HfZrO4 (Pc, No. 7), pair made of Al replacing Hf and Si replacing Hf (Al_Hf–Si_Hf), compositionally ordered alloy / r2SCAN (remark: some electrons of Al_Hf–Si_Hf(-3) may be the host's own) / metastable transition level ε(2−/3−) measured from the VBM 4.07 eV
La5Pt2O12(0 0 1) surface (C2/m, No. 12), outermost layer La, subsurface 2 O and, on the other side, outermost layer LaO2, subsurface 2 O / r2SCAN / γ_avg 0.98 J/m2 / half the trace of the mean surface stress tensor (tensile positive) 0.3 N/m
Hf6AuGa (Pm-3, No. 200) / r2SCAN / compression modulus 123 GPa
CaAuSn (Imm2, No. 44) / the Boltzmann equation for a metal (r2SCAN, scaled by Ziman's formula, with PBEsol's spin-orbit correction) / phonon-limited resistivity at 77 K from the Ziman formula (r2SCAN, including any spin-orbit correction) 7.21 micro-ohm cm
SrFe2Ga9 (P6/mmm) / r2SCAN / elastic tensor component C11 156 GPa / elastic tensor component C12 65.6 GPa / elastic tensor component C13 38.6 GPa / elastic tensor component C33 135 GPa / elastic tensor component C44 62.6 GPa
BaMoW2Se3 (P21/m, No. 11) / PBEsol / DOS within ~0.4 eV of EF 0.407 states/eV per atom
YIn2ScN4 (Pm, No. 6) / PBEsol / hole eff. mass (directional harmonic avg.) 1.522 m0 / Hill-averaged shear modulus GH 40.82 GPa / E_Hill 110.6 GPa / ν_VRH 0.354 / longitudinal sound velocity vl (polycrystalline) 5.690 km s⁻¹
Ti4IrAu (P4/mmm, No. 123) / LAK (remark: doubtful: it includes the strain energy of another functional's geometry) / E_form -0.56 eV/atom
Bi3Cu9Cd3SnS13 (R3), temperature: 300 / r2SCAN / maximum directional lattice thermal conductivity at 300 K from the Boltzmann transport equation with r2SCAN 0.83 W m-1 K-1 / mean κ_lat at 300 K with no phonon–isotope scattering (r2SCAN phonon BTE) 0.79 W m-1 K-1 / 4ph scattering rate Γ_4ph normalised by the total rate for heat-carrying modes at 300 K (BTE with r2SCAN force constants) 14.6 % / Λ at κ_cum/κL = 0.5 (r2SCAN phonon BTE, 300 K) 35.5 nm / lattice thermal conductivity κa at 300 K from r2SCAN BTE calculations 0.78 W m-1 K-1 / κph(300 K) parallel to b from the Peierls–Boltzmann equation at the r²SCAN level 0.78 W m-1 K-1
Sc3Pt4Zn (P4/mmm, No. 123) / r2SCAN / elastic tensor component C11 208 GPa / elastic tensor component C12 155 GPa / elastic tensor component C13 113 GPa / elastic tensor component C33 257 GPa / elastic tensor component C44 53.7 GPa / elastic tensor component C66 79.8 GPa
Ti3FeRh2Al3 (P-62m) / r2SCAN / Ti-site Vzz 2.91 ×10²¹ V/m² / quadrupole asymmetry parameter for titanium 0.37 / absolute value of the nuclear quadrupole coupling constant of titanium 17.4 MHz / highest nuclear quadrupole resonance frequency of titanium 3.68 MHz / Fe-site Vzz 3.29 ×10²¹ V/m² / quadrupole asymmetry parameter for iron 0.01
Cs2Al2P2S (C2/m), +2% biaxial strain in the (001) plane / HSE06 / lowest zone-center optical phonon frequency (negative if imaginary) 49.44 cm-1
Gd2WO6 (P212121, No. 19) / r2SCAN / Δa/a (%) per 1% ΔV/V 0.28 / percent change in lattice parameter b per 1% change in volume 0.34 / percent c-axis strain at 1% volumetric strain 0.38
Zr2Ni3Si(10-12) surface (P63/mmc, No. 194), spin polarisation off / r2SCAN / surface energy 2.10 J/m2
CoSi(100)/orthorhombic perovskite BaTiO3(100) interface / r2SCAN+rVV10 with HSE06 band edges (remark: this method failed a lab check: a barrier's change between two metals on one substrate) / barrier height ΦBn 0.288 eV / barrier height ΦBp 3.23 eV
Mg4TeSe3 (R3m), Te vacancy / r2SCAN+rVV10 with HSE06 band edges / ZPL of the conduction-band-to-defect transition (initial charge state +1) 1.59 eV / structural relaxation energy after a defect of charge +1 captures an electron 0.84 eV / ⟨ħω⟩ (e⁻ capture, initial q = +1) 23 meV / Huang–Rhys factor (lower bound) for electron capture in the +1 charge state 36.0 / classical electron capture barrier ΔEb (initial charge +1) 0.17 eV / free-to-bound emission peak (radiative electron capture, initial q = +1) 0.75 eV
B2PSb (R3m, No. 160), +1% strain applied along the [11-20] axis / PBEsol (remark: doubtful: differences from other cells or methods may come from unequal k-meshes, smearings or other settings) / lowest zone-center optical phonon frequency (negative if imaginary) 82.00 cm-1
K3SbSe4 (R3c, No. 161), temperature: 30 / Boltzmann equation in r2SCAN+rVV10 / directionally averaged lattice thermal conductivity κL at 30 K from the r2SCAN phonon BTE 3.12 W m-1 K-1 / 30 K lattice thermal conductivity (LTC) in the lowest-κ direction from r2SCAN Boltzmann transport calculations 2.88 W m-1 K-1 / lattice thermal conductivity anisotropy ratio κ_max/κ_min at 30 K (BTE, r2SCAN) 1.25 / mean fractional phonon linewidth at T = 30 K from r²SCAN Boltzmann transport calculations 0.50 % / ratio of coherence conductivity κc to total lattice thermal conductivity κL at 30 K (BTE with the r2SCAN functional) 1.51 %
Y4Zn3Sn (R-3m, No. 166) / r2SCAN / minimum Y–Zn interatomic distance 2.95 Å / minimum Y–Sn interatomic distance 3.16 Å
SrCoCu2O4 (P4/mmm, No. 123) / r2SCAN (remark: doubtful) / E_form -1.38 eV/atom
AlGaTe3 (Cc, No. 9), (100) plane strained biaxially by +1% / PBEsol / lowest zone-center optical phonon frequency (negative if imaginary) 29.07 cm-1
GeAsSe (C2/m, No. 12) / r2SCAN+rVV10 / elastic tensor component C44 24.3 GPa / elastic tensor component C55 17.8 GPa / elastic tensor component C66 4.9 GPa / elastic tensor component C15 3.3 GPa / elastic tensor component C25 -3.7 GPa / elastic tensor component C35 6.8 GPa
YbGeI4 (C2/m, No. 12) / r2SCAN+rVV10 shifted to the HSE06 gap / refractive index n (λ → ∞) 2.28 / electronic dielectric constant 5.20 / real refractive index (589 nm) 2.50 / optical birefringence (λ → ∞) 0.134 / Δn at 589 nm 0.280 / direct absorption onset at α = 1 μm⁻¹ 2.19 eV
TiMnGe (P-62m, No. 189) / r2SCAN / net magnetic moment μ 0.86 μB/atom
TiFeRhAl (F-43m, No. 216), Ge replacing Al (Ge_Al), at the allowed chemical potentials that minimize its formation energy / r2SCAN with HSE06 band edges / energy of defect formation with the Fermi level at the gap centre 1.21 eV
Pb3SnTe4 (Pm-3m, No. 221), hole carriers / r2SCAN+SOC (remark: The undoped crystal's own electrons and holes change the coefficient by 10 μV/K or more up to 10¹⁹ per cm³ at 300 K, up to 10²⁰ at 600 K and up to 10²⁰ at 900 K, and the second set's often at heavier doping and lower temperature too. Those values, of which some even have their sign reversed, hang on the overlap, and on giving electrons and holes the same relaxation time. r2SCAN can close a real gap. HSE06 gives these bands no gap) / peak τ-scaled power factor σS²/τ at 300 K 46 ×10¹⁰ W/(m K² s) / peak τ-scaled power factor σS²/τ at 600 K 79 ×10¹⁰ W/(m K² s) / peak τ-scaled power factor σS²/τ at 900 K 100 ×10¹⁰ W/(m K² s)
Ni2CuAl5 (R3m, No. 160) / r2SCAN / cell length a 2.773 Å / lattice constant c 48.99 Å / D_calc 4.823 g cm⁻³ / average nearest-neighbor distance ⟨dNN⟩ 2.498 Å / minimum interatomic distance 2.407 Å
Ba2BiSbS5 (Cmc21, No. 36), electron carriers / r2SCAN+SOC (remark: The undoped crystal's own electrons and holes change the coefficient by 10 μV/K or more up to 10¹⁹ per cm³ at 300 K, up to 10²⁰ at 600 K and up to 10²⁰ at 900 K, and the second set's often at heavier doping and lower temperature too. Those values, of which some even have their sign reversed, hang on the gap, and on giving electrons and holes the same relaxation time. r2SCAN can close a real gap. HSE06 gives these bands a gap of 0.22 eV) / thermopower S with 1e+18 carriers/cm³ at 900 K 26 μV K⁻¹ / thermopower S with 1e+20 carriers/cm³ at 900 K -39 μV K⁻¹ / thermopower S with 1e+21 carriers/cm³ at 900 K -76 μV K⁻¹
NaPbBiTe3 (Imm2, No. 44) / r2SCAN / theoretical bandgap 0.24 eV
GaTi32O16 (R3m) / r2SCAN / cell volume per atom 12.3 Å³ per atom
Ba6Ni3ScHfOsO18 (R3m), (10-14) surface / r2SCAN / surface energy 1.00 J/m2
Rb2NpCl6 (Fm-3m) / r2SCAN+U / cell volume per atom 31.7 Å³ per atom